Calculations on CdPb (P4/mmm) with PBEsol (remark: doubtful: the cell and its end members may not have kept one structure) yield an energy of mixing from Pb and Cd in the Fm-3m structure of 62.86 meV/atom.